DFT results

With r²SCAN+rVV10, we obtain for Br6MgNaTl in P-31c a mean Bader charge (Na) of 0.88 e, a mean Bader charge (Tl) of 1.18 e, a mean Bader charge (Mg) of 1.71 e and a mean Bader charge (Br) of -0.63 e. Calculations on AuN3Sc4 in P63/mmc with r²SCAN yield a mean Bader charge (Au) of -1.30 e, a mean Bader charge (Sc) of 1.77 e and a mean Bader charge (N) of -1.93 e. Calculations on C7H6CuIN4 in P-1 with r²SCAN+rVV10 yield a mean Bader charge (Cu) of 0.58 e, a mean Bader charge (C) of 0.51 e, a mean Bader charge (N) of -1.07 e, a mean Bader charge (H) of 0.12 e and a mean Bader charge (I) of -0.56 e. Calculations on CrTe2 in Cmce with r²SCAN+rVV10 yield a mean Bader charge (Cr) of 0.93 e and a mean Bader charge (Te) of -0.47 e. Calculations on Sc2Ni3IrSi4 in P-4m2 with r²SCAN yield a mean Bader charge (Sc) of 1.64 e, a mean Bader charge (Ni) of -0.95 e, a mean Bader charge (Ir) of -2.09 e and a mean Bader charge (Si) of 0.41 e. Calculations on MnS4Ti in P2/m with r²SCAN+rVV10 yield a mean Bader charge (Mn) of 1.32 e, a mean Bader charge (Ti) of 1.86 e and a mean Bader charge (S) of -0.80 e. With r²SCAN, we obtain for CZnZr2 in R-3m a mean Bader charge (Zr) of 1.60 e, a mean Bader charge (Zn) of -1.04 e and a mean Bader charge (C) of -2.16 e. With r²SCAN, we obtain for Ca5LaS6 in C2/m a mean Bader charge (Ca) of 1.49 e, a mean Bader charge (La) of 1.78 e and a mean Bader charge (S) of -1.54 e. Calculations on ScOF (scandium oxide fluoride) in Pnma with r²SCAN yield a mean Bader charge (Sc) of 2.15 e, a mean Bader charge (O) of -1.35 e and a mean Bader charge (F) of -0.81 e. Calculations on CsKAuH3 in P63/mmc with r²SCAN yield a mean Bader charge (Cs) of 0.77 e, a mean Bader charge (K) of 0.80 e, a mean Bader charge (Au) of -0.32 e and a mean Bader charge (H) of -0.42 e. With r²SCAN, we obtain for AuCu3Pt in C2/c a mean Bader charge (Pt) of -0.55 e, a mean Bader charge (Cu) of 0.31 e and a mean Bader charge (Au) of -0.37 e. With r²SCAN, we obtain for Al3Hf12Sn in P4/mmm a mean Bader charge (Hf) of 0.36 e, a mean Bader charge (Al) of -0.94 e and a mean Bader charge (Sn) of -1.52 e. Calculations on C4H20MnN2O10S2 in P-1 with r²SCAN+U+rVV10 yield a mean Bader charge (N) of -1.15 e, a mean Bader charge (H) of 0.39 e, a mean Bader charge (Mn) of 1.62 e, a mean Bader charge (C) of 0.28 e, a mean Bader charge (O) of -1.35 e and a mean Bader charge (S) of 2.59 e. With r²SCAN+U+rVV10, we obtain for Cl6Cs3Mo in P-31c a mean Bader charge (Cs) of 0.88 e, a mean Bader charge (Mo) of 1.76 e and a mean Bader charge (Cl) of -0.73 e. With r²SCAN, we obtain for ordered TiTa0.5Nb0.5 in P4/mmm a mean Bader charge (Ti) of 0.82 e, a mean Bader charge (Ta) of -0.95 e and a mean Bader charge (Nb) of -0.68 e. Calculations on CeMg2TiN4 in Pmn21 with r²SCAN yield a mean Bader charge (Ce) of 2.01 e, a mean Bader charge (Mg) of 1.70 e, a mean Bader charge (Ti) of 2.01 e and a mean Bader charge (N) of -1.85 e.